* CsNiSnO$_{4}$ (No. 4): r2SCAN total spin moment per formula unit 0.00 μB
* CaCl$_{2}$ (No. 65): HSE06 total spin moment per formula unit 0.00 μB
* MnCo$_{5}$Ni$_{2}$ (No. 139): AM05 (remark: another spin order may be lower) total spin moment per formula unit 12.48 μB
* LuV$_{6}$S$_{8}$ (No. 164): r2SCAN (remark: the magnetic order is undecided) total spin moment per formula unit 5.00 μB
* SrPbRu$_{2}$O$_{6}$ (No. 121): PBE (remark: another spin order may be lower) total spin moment per formula unit 3.52 μB
* Tc$_{2}$ZnSi$_{3}$ (No. 5): r2SCAN total spin moment per formula unit 0.00 μB
* W$_{3}$VS$_{4}$Te$_{4}$ (No. 156): LDA (remark: another spin order may be lower) total spin moment per formula unit 0.68 μB
* LiLaS$_{2}$ (No. 166): r2SCAN+rVV10 total spin moment per formula unit 0.00 μB
* Nb$_{2}$OsSb$_{7}$ (No. 139): r2SCAN total spin moment per formula unit 0.00 μB
* LiTiO2 (I41/amd): r2SCAN (remark: the magnetic order is undecided) total spin moment per formula unit 0.00 μB
* CuGaSeS (No. 24): r2SCAN+rVV10 total spin moment per formula unit 0.00 μB
* Mg$_{2}$BiN (No. 166): HSE06 total spin moment per formula unit 0.00 μB